DFT results

optB88-vdW predicts that Fe₅Ni (No. 65) has a magnetic moment of 13.55 μB/formula unit. DFT-r2SCAN predicts that AlZr₄Se₈ (No. 216) has a magnetic moment per formula unit of 0.00 μB. HSEsol gives Ti₇Sn₁₆TeO₄₈ (No. 65) a magnetic moment of 0.00 μB per formula unit. DFT-r2SCAN predicts that Ni₁₅CuSi₂₄ (No. 156) has a total spin moment per formula unit of 0.00 μB. DFT-r2SCAN predicts that CrNiSiO₅ (No. 15) (remark: other calculations of this phase find no net moment) has a total magnetic moment of 4.0 μB/formula unit. DFT-r2SCAN predicts that Rb₂KCrF₆ (No. 225) has a magnetic moment of 3.0 μB/formula unit. DFT (LDA) gives NiPt (No. 166) a total magnetization per formula unit of 0.89 Bohr magnetons. DFT-HSE06 gives GaAlO₃ (No. 33) a total magnetic moment per formula unit of 0.00 μB.